Calculated properties

| Formula | Space group | Method | Result |
|---|---|---|---|
| KBa3Hf2Nb2O12 | P-4m2 | r2SCAN+rVV10 | intraband plasma frequency for a-axis polarisation 2.54 eV; b-axis plasma energy ħω_p 2.54 eV; c-axis plasma frequency 2.50 eV; largest principal value of the plasma frequency tensor 2.54 eV |
| lithium lanthanum niobium oxide Li2LaNb2O7 | I4/mmm | r²SCAN | intraband plasma frequency for a-axis polarisation 3.25 eV; b-axis plasma energy ħω_p 3.25 eV; c-axis plasma frequency 0.10 eV |